## Sr2ZnBiSb in P21/m
r²SCAN+rVV10 results
unit cell volume (10 atoms): 325.3 Å³